Computed values

With MACE-MPA-0 (machine-learned potential), we obtain for hexagonal LaCuPb (space group P63/mmc) a conventional cell volume (Z = 2) of 154.4 Å³. With MACE-MPA-0 (machine-learned potential), we obtain for rhombohedral Mg6HgSe3Te4 (space group R3m) a conventional cell volume (hexagonal axes, Z = 3) of 1326 Å³. With MACE-MPA-0 (machine-learned potential), we obtain for CsCl-type AgLi (space group Pm-3m) a conventional cell volume of 32.18 Å³ and a number of formula units Z of 1. Calculations on hexagonal YCu3B2 (space group P6/mmm) with r²SCAN yield a conventional cell volume of 71.65 Å³ and a number of atoms in the cell of 6. Calculations on Fe4CoAs4 (space group Cm) with r²SCAN yield a conventional cell volume (18 atoms) of 264.4 Å³. With PET-OMat-S (machine-learned potential), we obtain for triclinic InBi2Te (space group P-1) a conventional cell volume of 279.9 Å³ and a number of atoms in the cell of 8. With LDA, we obtain for cubic LiMgCuSn (space group F-43m) a conventional cell volume of 250.3 Å³, a number of atoms in the cell of 16 and a volume per atom of 15.64 Å³. With r²SCAN, we obtain for tetragonal Cs2SiH5F (space group I4mm) a conventional cell volume (Z = 2) of 319.7 Å³. With GGA-PBEsol, we obtain for hexagonal LaPd3 (space group P63/mmc) a conventional cell volume of 287.6 Å³ and a number of formula units Z of 4. Calculations on scheelite-type lithium gadolinium molybdate (space group I-4) with r2SCAN+U yield a conventional cell volume of 298.6 Å³ and a number of atoms in the cell of 24. Calculations on orthorhombic Sc2HfPd3 (space group Cmmm) with r²SCAN yield a conventional cell volume (12 atoms) of 217.8 Å³. With r²SCAN, we obtain for BaHf12Se8 (space group P4/mmm) a conventional cell volume of 525.0 Å³ and a number of formula units Z of 1.